- UOs<sub>2</sub>Zn<sub>20</sub> in Fd-3m: r2SCAN convex hull distance ΔE<sub>hull</sub> 0.0 meV/atom, atomisation energy per atom 2.34 eV/atom, electronic density of states at the Fermi level N(E<sub>F</sub>) 0.29 per eV per atom, unrenormalized Sommerfeld coefficient γ<sub>0</sub> 15.9 mJ/(mol K²), ρ 9.07 g/cm³, ΔH<sub>f</sub> (incl. SOC) -0.114 eV/atom
- NiPd<sub>3</sub>Cu<sub>12</sub> in P4/mmm: r2SCAN convex hull distance ΔE<sub>hull</sub> 13 meV/atom, atomisation energy per atom 4.04 eV/atom, electronic density of states at the Fermi level N(E<sub>F</sub>) 0.42 per eV per atom, unrenormalized Sommerfeld coefficient γ<sub>0</sub> 15.8 mJ/(mol K²), ρ 9.80 g/cm³